DFT results

Compound; Symmetry; Functional; Result
YGaI; P-3m1; vdW-DF3-opt2; "density 5.59 g/cm³; energy above competing phases -68 meV/atom; states at Fermi level 0.23 per eV per atom"
VBO3; P-1; DFT (PBE); "density 4.48 g/cm³; energy above competing phases 61 meV/atom; cohesive energy 6.47 eV/atom"
Re5BC2; P3m1; DFT (r2SCAN); "density 17.78 g/cm³; energy above competing phases 17 meV/atom; cohesive energy 7.53 eV/atom; states at Fermi level 0.25 per eV per atom"
Co3NiN; Pm-3m; DFT (PBE); "density 8.06 g/cm³; energy above competing phases 80 meV/atom; cohesive energy 4.96 eV/atom; states at Fermi level 1.18 per eV per atom"